Calculated properties

## YbPS4 (I41/acd, tetragonal)
r²SCAN results
magnetic moment: 0.00 μB per atom

## SnYLa2N (P4/mmm, tetragonal)
r²SCAN results
formation energy: -1.14 eV per atom

## PdGeO3 (R-3), no spin
r²SCAN results
volume: 18.1 Å³ per atom

## InB4NAs4 (R3m, rhombohedral)
r²SCAN results
hole mass (harmonic mean over directions): 0.293 m_e

## Pu5Si3 (I4/mcm, tetragonal)
r²SCAN results
density of states within about 0.4 eV of the Fermi level: 1.449 states/eV per atom
spin polarisation near the Fermi level: 90.83 %
largest spin moment on one atom: 5.138 μB

## GaSb, external pressure of 2 GPa
PBEsol results
Poisson's ratio (Hill average): 0.274
longitudinal speed of sound in a polycrystal: 4.263 km/s
transverse speed of sound in a polycrystal: 2.380 km/s
elastic Debye temperature: 261.2 K
experiment: GaSb (F-43m) at ambient pressure: longitudinal speed of sound 4.26 km/s (298 K), transverse speed of sound 2.52 km/s, Debye temperature 267 K; GaSb (zincblende, F-43m) at ambient pressure: Poisson's ratio 0.31

## (101)-oriented Ta2Bi4O11 surface (P-1, triclinic), terminated by 2 O (out of BiO2) over Bi (out of BiO2) and Bi, from the bulk band edges
r²SCAN results
surface ionization energy: 5.76 eV

## CoK2I4 (P21/m, monoclinic)
r²SCAN+U+rVV10 results
electrons per atom (filled shells, K 3p): 6.0
band centre from the valence band top (filled shells, K 3p): -12.86 eV
electrons per atom (filled shells, Co 3d): 7.4
band centre from the valence band top (filled shells, Co 3d): -3.54 eV
electrons per atom (filled shells, I 5p): 5.6
band centre from the valence band top (filled shells, I 5p): -1.21 eV

## fergusonite YNbO4 (C2/c)
r²SCAN with the gap of HSE06, with independent particles results
highest principal long-wave refractive index: 2.16
energy of the single oscillator that stands for its dispersion: 9.1 eV

## MgIn (P4/mmm), (001) surface, ending in half a plane of In over Mg
r²SCAN results
surface energy: 0.92 J/m²

## Cu3IrLa4 (Pmm2, orthorhombic)
r²SCAN results
plasma frequency: 3.34 eV
rms Fermi velocity: 3.63 ×10⁵ m/s
resistivity times mean free path: 17.2 ×10⁻¹⁶ Ω m²
lowest plasma frequency: 2.55 eV
highest plasma frequency: 3.88 eV
resistivity times mean free path along best axis: 13.0 ×10⁻¹⁶ Ω m²

## Al8AsP3Sb4 (C2, monoclinic)
HSE06 results
calculated smallest direct gap: 1.805 eV

## cubic GaN(110) on an Ag2SO4(011) substrate
r²SCAN+rVV10 results
work of separation: 1.40 J/m²
shortest distance across: 2.04 Å
interface dipole: 0.71 eV

## KAu(N3)4 (C2/c)
r²SCAN results
elastic constant (C46): 5.2 GPa

## orthorhombic TiLaO3
r²SCAN+U results
Neel temperature: 40 K
mean field temperature: 61 K
Curie Weiss temperature: -4.8 K
magnon bandwidth: 46 meV
fastest magnon speed: 10 km/s
slowest magnon speed: 6.2 km/s
experiment: Néel temperature 150 K (GdFeO3 type, single crystal, canted, weak ferromagnetism)

## amorphous 71SiO2-29CaO (mol%)
r²SCAN+rVV10 results
remark: a learned potential made the glass
electronic dielectric constant: 2.46
static dielectric constant: 6.52